Computed values

Tl2Ag2Se3S (C2) | r2SCAN+rVV10 | NN Ag–S separation: 2.48 Å | NN Tl–S separation: 2.59 Å | NN Ag–Se separation: 2.60 Å
Sr<sub>2</sub>Zn<sub>2</sub>Sn<sub>3</sub> (No. 63) | r²SCAN | shortest Zn–Zn bond length: 2.65 Å | NN Zn–Sn separation: 2.73 Å | NN Sr–Zn separation: 3.30 Å | NN Sr–Sn separation: 3.40 Å
Ce<sub>2</sub>TaReN<sub>6</sub> (No. 14) | r²SCAN | NN Re–N separation: 1.99 Å | NN Ta–N separation: 2.05 Å | NN Ce–N separation: 2.37 Å
Cs<sub>2</sub>PbHgF<sub>6</sub> (No. 225) | r²SCAN | NN Hg–F separation: 2.30 Å | NN Pb–F separation: 2.40 Å | NN Cs–F separation: 3.33 Å
YGa<sub>3</sub> (No. 194) | r²SCAN | shortest Ga–Ga bond length: 2.73 Å | NN Y–Ga separation: 3.04 Å
Mn2Pd5In (Pbam) | r²SCAN | NN Mn–Pd separation: 2.68 Å | NN Pd–In separation: 2.69 Å
CsCaI<sub>2</sub>Cl (No. 123) | r2SCAN+rVV10 | NN Ca–Cl separation: 2.65 Å | NN Ca–I separation: 3.09 Å | NN Cs–I separation: 4.07 Å
Nb2WO7F (Cmmm) | r2SCAN+U | NN W–O separation: 1.91 Å | NN Nb–O separation: 1.92 Å | NN Nb–F separation: 2.08 Å
Sr<sub>2</sub>PdAl<sub>3</sub> (No. 194) | r²SCAN | shortest Al–Al bond length: 2.74 Å | NN Pd–Al separation: 2.75 Å | NN Sr–Al separation: 3.30 Å
BiCmCl<sub>6</sub> (No. 5) | r2SCAN+rVV10 | NN Bi–Cl separation: 2.72 Å | closest curium–chlorine separation: 2.72 Å
FrNiVF<sub>6</sub> (No. 74) | r2SCAN+U | NN V–F separation: 1.91 Å | NN Ni–F separation: 1.97 Å | NN Fr–F separation: 3.10 Å
Y<sub>3</sub>Ni<sub>4</sub> (No. 71) | r²SCAN | shortest Ni–Ni bond length: 2.27 Å | NN Y–Ni separation: 2.80 Å